First-principles data

We ran r2SCAN meta-GGA on Ta3Rh3Pd2 (Pmmm) and found that its energy above hull (E_hull) is 87 meV atom⁻¹, its cohesive energy E_c is 6.50 eV/atom, its electronic DOS g(E_F) is 0.73 per eV per atom, its unrenormalized Sommerfeld coefficient γ_0 is 13.84 mJ/(mol K²), its calculated density is 14.46 g/cm3 and its E_form (SOC) is -0.454 eV/atom.
When EuRh3C (Pm-3m) is calculated with r2SCAN meta-GGA, the energy above hull (E_hull) is 24 meV atom⁻¹, the cohesive energy E_c is 5.50 eV/atom, the electronic DOS g(E_F) is 1.37 per eV per atom, the unrenormalized Sommerfeld coefficient γ_0 is 16.20 mJ/(mol K²) and the calculated density is 10.71 g/cm3.
When VAsO2 (C2/m) is calculated with r²SCAN+U, the energy above hull (E_hull) is 218 meV atom⁻¹, the electronic DOS g(E_F) is 0.24 per eV per atom, the unrenormalized Sommerfeld coefficient γ_0 is 2.24 mJ/(mol K²) and the calculated density is 5.33 g/cm3.
When Zr2ZnAl (P4/mmm) is calculated with r2SCAN meta-GGA, the energy above hull (E_hull) is 64 meV atom⁻¹, the cohesive energy E_c is 4.49 eV/atom, the electronic DOS g(E_F) is 0.86 per eV per atom, the unrenormalized Sommerfeld coefficient γ_0 is 8.08 mJ/(mol K²) and the calculated density is 6.09 g/cm3.